With r2SCAN meta-GGA, we obtain for orthorhombic BRu₂ (space group Pnnm) a cell volume (Z = 2) of 70.20 Å³.
Calculations on orthorhombic Al₄InRh₆Sn (space group Immm) with r2SCAN meta-GGA yield a cell volume of 697.9 Å³ and a number of atoms in the cell of 48.
With AM05, we obtain for orthorhombic CeSi (cerium monosilicide) (space group Pnma) a volume of the unit cell (Z = 4) of 178.0 Å³ and a volume per atom of 22.25 Å³.
With r2SCAN+rVV10, we obtain for Hg2CdTe2S (space group Imm2) a cell volume V of 375.2 Å³ and a number of atoms in the cell of 12.
Calculations on B2 AlIr (space group Pm3̄m) with WC yield a unit cell volume (Z = 1) of 26.94 Å³.
With r2SCAN meta-GGA, we obtain for tetragonal As₄CuTi₂ (space group P4̄m2) a unit cell volume of 118.3 Å³ and a number of atoms in the cell of 7.
Calculations on cubic GaO₃Y (space group Pm3̄m) with HSE06 hybrid DFT yield a volume of the conventional unit cell (5 atoms) of 54.56 Å³.
With CHGNet 0.3.0 (machine-learned potential), we obtain for calcite-type vanadium borate a cell volume V (hexagonal axes) of 282.1 Å³, a number of formula units Z of 6 and a volume per atom of 9.404 Å³.
Calculations on tetragonal Al₃Li₅P₂Si₂ (space group P4̄m2) with HSE06 hybrid DFT yield a volume of the conventional unit cell (Z = 4) of 799.2 Å³.
Calculations on orthorhombic Ge₇O₁₆Pb (space group Cmmm) with r2SCAN meta-GGA yield a cell volume V of 472.8 Å³ and a number of formula units Z of 2.
With PBE+D3(BJ), we obtain for trigonal Ga₄S₂SeTe (space group P3m1) a conventional cell volume (8 atoms) of 194.1 Å³ and a volume per atom of 24.26 Å³.
Calculations on IrGa2 (space group Fm-3m) with HSE06 hybrid DFT yield a conventional cell volume of 204.7 Å³, a number of atoms in the cell of 12 and a volume per atom of 17.06 Å³.